Task: estimate the DFT-r2SCAN result for Cs2GeCl5I (I4mm) (+0.75% isotropic strain within the (110) plane).
Answer: lowest optical phonon at the zone centre (negative if imaginary) 35.74 cm⁻¹, mean electronic relative permittivity 3.015 and long-wavelength refractive index (mean over directions) 1.736